DFT results

## TlGa<sub>4</sub>AsP<sub>4</sub> (space group I-4, no. 82)
r2SCAN+rVV10 results
unit-cell volume: 435.2 Å³
number of atoms in the cell: 20
volume per atom: 21.76 Å³

## Ga<sub>3</sub>SiCN<sub>3</sub> (space group Pmn2<sub>1</sub>, no. 31)
r2SCAN meta-GGA results
unit-cell volume: 177.0 Å³
number of atoms in the cell: 16